Simulation summary

With r²SCAN, we obtain for Sc$_{2}$Pd (Pnma, No. 62) an unscreened plasma energy of the conduction electrons of 2.28 eV, a smallest principal Drude plasma energy ħω_p of 1.65 eV, a lowest plasmon energy of 12.60 eV, a localised surface plasmon Q factor (−ε$_{1}$/ε$_{2}$) for 633 nm light of 0.16, a solar absorptance α$_{s}$ (opaque) of 47 % and a visible transmittance T$_{vis}$ at a film thickness of 10 nm of 35 %. Calculations on TiTaFeRu (F-43m) with r²SCAN yield an unscreened plasma energy of the conduction electrons of 3.94 eV, a lowest plasmon energy of 10.23 eV, a solar absorptance α$_{s}$ (opaque) of 42 %, a visible transmittance T$_{vis}$ at a film thickness of 10 nm of 13 % and a mean interband ε″ (800–2500 nm) of 40.